Calculations on a neutral Mg vacancy (next to 10 Mg and 2 Mn) in Mg14MnGa (space group P-6m2) (48-atom cell) with DFT-PBEsol yield a density of states within about 0.4 eV of the Fermi energy of 0.462 states/eV per atom, a spin polarization ratio near the Fermi energy of -22.94 % and a highest spin moment of any atom of 3.861 Bohr magnetons.
Calculations on Y₆Sb₃Te₂Se (space group C2/m) with AM05 yield a computed band gap of 0.00 eV.
With DFT-r2SCAN, we obtain for alpha-NaFeO2-type SrHfN₂ (space group R3̄m) a magnitude of the Hf quadrupole coupling constant of 791 MHz, a maximum hafnium nuclear quadrupole resonance (NQR) frequency of 170 MHz, a zz component of the N electric-field-gradient tensor in its principal axis system of 0.028 ×10²¹ V/m², a nitrogen electric field gradient (EFG) asymmetry parameter of 0.00, a magnitude of the N quadrupole coupling constant of 0.014 MHz and a maximum nitrogen nuclear quadrupole resonance (NQR) frequency of 0.010 MHz.
With GLLB-SC, we obtain for CdBH₅ (space group C2/c) (biaxial ε_∥ = -1%, (001) plane) a computed lowest direct band-gap energy E_dir of 3.993 eV.